Computed values

Compound & Space group & Case & Method & Remark & Result \\
\hline
La$_2$MgO$_4$ & I4/mmm & O vacancy defect (Vac$_\text{O}$), Wyckoff site 4e at 0, 0, 0.18, growth conditions giving the lowest defect formation energy & r²SCAN with HSE06 band edges & further charges may be stable; The perfect crystal gains by a distortion that a defect or a carrier set off in another calculation, so it is probably unstable at 0 K, and these numbers are for the undistorted form & formation energy with Fermi level at valence band top (charge +2) -6.49 eV \\
AgMg2InSe4 & I-42m & interstitial H, in the growth that favours it most & r²SCAN+rVV10 with HSE06 band edges & - & formation energy with Fermi level at valence band top (charge +1) 0.34 eV; formation energy with Fermi level at valence band top (charge 0) 2.31 eV; formation energy with Fermi level at valence band top (charge -1) 3.54 eV \\
Al$_2$(CN$_2$)$_3$ & R$\bar{3}$c & O replacing N (O$_\text{N}$), assuming phase equilibrium with the bulk decomposition products & r²SCAN with HSE06 band edges & further charges may be stable & formation energy with Fermi level at valence band top (charge +1) -0.14 eV; formation energy with Fermi level at valence band top (charge 0) 2.72 eV; formation energy with Fermi level at valence band top (charge -1) 5.67 eV \\
ZrMo$_2$O$_8$ & C2/m & Cl replacing O (Cl$_\text{O}$), 4i site, fractional coordinates 0.39, 0, 0.63, growth regime where this defect forms most readily & r²SCAN+rVV10 with HSE06 band edges & - & formation energy with Fermi level at valence band top (charge +1) -1.85 eV; formation energy with Fermi level at valence band top (charge 0) 1.53 eV; formation energy with Fermi level at valence band top (charge -1) 6.00 eV \\